First-principles data

Q: What does HSE06 give for hole carriers in α-ErLiO₂?
A: The S (300 K, doping 1e+18 cm⁻³) is 739 μV/K, the S (300 K, doping 1e+19 cm⁻³) is 541 μV/K, the S (300 K, doping 1e+20 cm⁻³) is 344 μV/K and the S (300 K, doping 1e+21 cm⁻³) is 156 μV/K.

Q: What does r2SCAN give for Ba₆O₁₂Ru₂Zn in C2/m?
A: The Néel temperature T_N is 58 K, the T_MF is 295 K and the paramagnetic Curie temperature θ_p is -311 K.

Q: What does r2SCAN give for Ca2Ni3ZnGe4 in P-4m2?
A: The computed band gap E_g is 0.0 eV.

Task: estimate the r2SCAN+U+rVV10 shifted to the HSE06 gap result for C₆H₁₂CaCoO₁₂ in C2/c.
Answer: RI (long-wavelength limit) 1.61, high-frequency dielectric constant ε_∞ 2.61, n(589 nm) 1.63, long-wavelength birefringence 0.171, 589 nm birefringence 0.183 and Abbe value 53

Task: estimate the r2SCAN with spin–orbit coupling result for beta-AgAlO₂ (remark: The undoped crystal's own electrons and holes change the coefficient by 10 μV/K or more up to 10¹⁸ per cm³ at 900 K, and the second set's often at heavier doping and lower temperature too. Those values hang on the gap, and on giving electrons and holes the same relaxation time. r2SCAN usually makes a gap too narrow. HSE06 gives these bands a gap of 2.35 eV).
Answer: ratio of a-axis electrical conductivity to relaxation time at 900 K without doping 0.0065 ×10¹⁸ per Ω m s, b-axis electrical conductivity per relaxation time σ/τ of the undoped material at 900 K 0.0089 ×10¹⁸ per Ω m s and intrinsic electrical conductivity in the c direction divided by the relaxation time at 900 K 0.0081 ×10¹⁸ per Ω m s

Task: estimate the r2SCAN result for Cr₆Ge₆Mg in Amm2.
Answer: stiffness coefficient c44 66.2 GPa, stiffness coefficient c55 84.8 GPa and stiffness coefficient c66 75.2 GPa

Task: estimate the HSE06 result for Al₂GaZr in I4/mmm (remark: without LO-TO splitting).
Answer: highest Γ-point phonon frequency 297 cm^-1

Task: estimate the r2SCAN+U+rVV10 shifted to the HSE06 gap result for C₁₀H₂₈Co₂N₂O₁₈ in P1̄.
Answer: RI at 589 nm (32° from the c axis) 1.57, refractive index n at 41° from [010] (λ = 589 nm) 1.62 and index of refraction at 29° to the a-axis for a wavelength of 589 nm 1.70